Computed values

Task: estimate the r2SCAN+U result for tetragonal NdCrO₄ (I4₁/amd).
Answer: electric field gradient (EFG) Vzz at chromium nuclei 6.19 ×10²¹ V/m², EFG asymmetry parameter η at the Cr site 0.00, unsigned quadrupole coupling constant (QCC) of Cr 22.5 MHz, highest pure quadrupole resonance frequency of chromium 11.2 MHz, electric field gradient (EFG) Vzz at oxygen nuclei -5.15 ×10²¹ V/m² and EFG asymmetry parameter η at the O site 0.70

Q: What does r2SCAN give for triclinic Ba₂As₂TeO₉ (P-1)?
A: The electric field gradient (EFG) Vzz at tellurium nuclei is -50.7 ×10²¹ V/m² and the EFG asymmetry parameter η at the Te site is 0.09.

Task: estimate the r2SCAN result for orthorhombic Ti₆O₂N (Pnnm).
Answer: electric field gradient (EFG) Vzz at oxygen nuclei -0.55 ×10²¹ V/m², EFG asymmetry parameter η at the O site 0.30, unsigned quadrupole coupling constant (QCC) of O 0.341 MHz, highest pure quadrupole resonance frequency of oxygen 0.101 MHz, electric field gradient (EFG) Vzz at nitrogen nuclei 0.33 ×10²¹ V/m² and EFG asymmetry parameter η at the N site 0.89

Q: What does r2SCAN give for tetragonal Mn₃Pd₁₂Sn (P4/mmm)?
A: The electric field gradient (EFG) Vzz at tin nuclei is -0.44 ×10²¹ V/m² and the EFG asymmetry parameter η at the Sn site is 0.00.

Task: estimate the r2SCAN+rVV10 result for rhombohedral FrGeAt₃ (R3m).
Answer: electric field gradient (EFG) Vzz at francium nuclei 2.34 ×10²¹ V/m², EFG asymmetry parameter η at the Fr site 0.00, electric field gradient (EFG) Vzz at germanium nuclei -1.20 ×10²¹ V/m², EFG asymmetry parameter η at the Ge site 0.00, unsigned quadrupole coupling constant (QCC) of Ge 5.68 MHz and highest pure quadrupole resonance frequency of germanium 0.947 MHz

Task: estimate the r2SCAN+rVV10 result for Sr6In2ON (Fm-3m).
Answer: electric field gradient (EFG) Vzz at nitrogen nuclei 0.26 ×10²¹ V/m², EFG asymmetry parameter η at the N site 0.00, unsigned quadrupole coupling constant (QCC) of N 0.126 MHz and highest pure quadrupole resonance frequency of nitrogen 0.095 MHz

Task: estimate the r2SCAN result for orthorhombic Lu₂CoB₆ (Pbam).
Answer: electric field gradient (EFG) Vzz at cobalt nuclei 4.12 ×10²¹ V/m², EFG asymmetry parameter η at the Co site 0.22, unsigned quadrupole coupling constant (QCC) of Co 41.9 MHz and highest pure quadrupole resonance frequency of cobalt 8.93 MHz

Task: estimate the r2SCAN result for orthorhombic Nb₃Rh₂Pt₃ (Pmmm).
Answer: electric field gradient (EFG) Vzz at rhodium nuclei -3.04 ×10²¹ V/m² and EFG asymmetry parameter η at the Rh site 0.90

Q: What does r2SCAN give for NdRu2P2 (I4/mmm)?
A: The electric field gradient (EFG) Vzz at ruthenium nuclei is 2.29 ×10²¹ V/m², the EFG asymmetry parameter η at the Ru site is 0.00, the unsigned quadrupole coupling constant (QCC) of Ru is 25.5 MHz, the highest pure quadrupole resonance frequency of ruthenium is 7.64 MHz, the electric field gradient (EFG) Vzz at phosphorus nuclei is 2.35 ×10²¹ V/m² and the EFG asymmetry parameter η at the P site is 0.00.

Task: estimate the r2SCAN result for tetragonal Y₄CoZn₃ (P4/mmm).
Answer: electric field gradient (EFG) Vzz at cobalt nuclei 0.69 ×10²¹ V/m², EFG asymmetry parameter η at the Co site 0.00, unsigned quadrupole coupling constant (QCC) of Co 6.96 MHz and highest pure quadrupole resonance frequency of cobalt 1.49 MHz

Task: estimate the r2SCAN result for monoclinic Ti₆C₂ON₃ (C2/m).
Answer: electric field gradient (EFG) Vzz at carbon nuclei -0.23 ×10²¹ V/m², EFG asymmetry parameter η at the C site 0.87, electric field gradient (EFG) Vzz at oxygen nuclei 0.44 ×10²¹ V/m², EFG asymmetry parameter η at the O site 0.75, unsigned quadrupole coupling constant (QCC) of O 0.270 MHz and highest pure quadrupole resonance frequency of oxygen 0.075 MHz

Task: estimate the r2SCAN result for monoclinic Y(SeO₃)F (P2₁/c).
Answer: electric field gradient (EFG) Vzz at yttrium nuclei -3.96 ×10²¹ V/m², EFG asymmetry parameter η at the Y site 0.83, electric field gradient (EFG) Vzz at selenium nuclei -36.3 ×10²¹ V/m², EFG asymmetry parameter η at the Se site 0.19, electric field gradient (EFG) Vzz at fluorine nuclei 3.47 ×10²¹ V/m² and EFG asymmetry parameter η at the F site 0.54

Task: estimate the r2SCAN+U result for monoclinic AgCu₂F₆ (P2₁/c).
Answer: electric field gradient (EFG) Vzz at silver nuclei -16.8 ×10²¹ V/m², EFG asymmetry parameter η at the Ag site 0.11, electric field gradient (EFG) Vzz at copper nuclei -21.7 ×10²¹ V/m², EFG asymmetry parameter η at the Cu site 0.06, unsigned quadrupole coupling constant (QCC) of Cu 115 MHz and highest pure quadrupole resonance frequency of copper 57.7 MHz

Task: estimate the r2SCAN+rVV10 result for trigonal CaPbCdBr₆ (P-31c).
Answer: electric field gradient (EFG) Vzz at calcium nuclei 0.30 ×10²¹ V/m², EFG asymmetry parameter η at the Ca site 0.00, unsigned quadrupole coupling constant (QCC) of Ca 0.294 MHz, highest pure quadrupole resonance frequency of calcium 0.063 MHz, electric field gradient (EFG) Vzz at lead nuclei 0.92 ×10²¹ V/m² and EFG asymmetry parameter η at the Pb site 0.00

Q: What does r2SCAN+rVV10 give for tetragonal Yb₃Cu₂O₄Br₂ (I4/mmm)?
A: The electric field gradient (EFG) Vzz at copper nuclei is 9.03 ×10²¹ V/m², the EFG asymmetry parameter η at the Cu site is 0.00, the unsigned quadrupole coupling constant (QCC) of Cu is 48.0 MHz, the highest pure quadrupole resonance frequency of copper is 24.0 MHz, the electric field gradient (EFG) Vzz at oxygen nuclei is 5.68 ×10²¹ V/m² and the EFG asymmetry parameter η at the O site is 0.27.

Q: What does r2SCAN give for tetragonal NaBH₄ (P4₂/nmc)?
A: The electric field gradient (EFG) Vzz at sodium nuclei is -0.41 ×10²¹ V/m², the EFG asymmetry parameter η at the Na site is 0.00, the unsigned quadrupole coupling constant (QCC) of Na is 1.02 MHz, the highest pure quadrupole resonance frequency of sodium is 0.512 MHz, the electric field gradient (EFG) Vzz at boron nuclei is 0.006 ×10²¹ V/m² and the EFG asymmetry parameter η at the B site is 0.00.